Computed values

DFT-HSE06 gives the complex formed by a lithium substitutional on magnesium and a vacant oxygen site in rock-salt MgO a pairing energy (E_F at the VBM, positive if bound) of 0.99 eV, a pairing energy (E_F at midgap, positive if bound) of 0.72 eV, a pairing energy (E_F at the CBM, positive if bound) of 0.04 eV and a pairing energy (neutral pair from neutral constituents, positive if bound) of 4.12 eV. r²SCAN+rVV10 gives MnC6N2H4Br2 (#4) a maximum sphere-projected spin moment of 4.17 μB and an altermagnetic stabilisation energy, min E_other − min E_AM of -4.3 meV per magnetic atom.